Computed values

Calculations on Ag(NH₃)Br (space group P2₁/m) with r2SCAN+rVV10 yield a total magnetic moment of 0.00 μB/formula unit.
Calculations on Mg₄B₆O₁₂S (space group I4̄3m) with r²SCAN yield a total magnetic moment of 0.00 μB/formula unit.
With r2SCAN+rVV10, we obtain for KBa₃Hf₂Nb₂O₁₂ (space group P4/mmm) (remark: the magnetic order is undecided) a total magnetic moment of 0.67 μB/formula unit.
Calculations on CoBe₃ (space group Pm3̄m) with r²SCAN yield a total magnetic moment of 0.00 μB/formula unit.
Calculations on Fe₂Co₄InGa (space group P4/mmm) with OFR2 (remark: another spin order may be lower) yield a total magnetic moment of 10.13 μB/formula unit.
Calculations on FePd₂PtNi₄ (space group Pmmm) with r²SCAN (remark: another spin order may be lower) yield a total magnetic moment of 7.41 μB/formula unit.
With GGA-PBEsol, we obtain for ScAl2Te4 (space group R-3m) a total magnetic moment of 0.00 μB/formula unit.
With GGA-PBE, we obtain for NaHg₄Sb₃ (space group R3̄m) a total magnetic moment of 0.00 μB/formula unit.
With r²SCAN, we obtain for Ca₅MgGa₂ (space group I4/mcm) a total magnetic moment of 0.28 μB/formula unit.
With r²SCAN, we obtain for Ta₂NiOs₃Rh₂ (space group P4mm) a total magnetic moment of 0.00 μB/formula unit.
With r²SCAN, we obtain for GdIrPb (space group P6̄2m) a total magnetic moment of 7.18 μB/formula unit.
With GGA-PBEsol, we obtain for CoIr₂Si₄ (space group C2/m) a total magnetic moment of 0.34 μB/formula unit.
With HSE, we obtain for Cu₃AsSe₂S₂ (space group C2) a total magnetic moment of 0.00 μB/formula unit.
Calculations on B2 ZrRu (space group Pm3̄m) with r²SCAN yield a total magnetic moment of 0.00 μB/formula unit.
Calculations on Mg₂NF (space group I4₁/amd) with GGA-PBE yield a total magnetic moment of 0.00 μB/formula unit.
Calculations on TlZr₄Te₅ (space group P6̄m2) with r²SCAN yield a total magnetic moment of 0.00 μB/formula unit.